Computed values

CoPd3Ni2 (space group C2/m) by LDA (VWN) (remark: another spin order may be lower) => total spin moment per formula unit 4.26 μB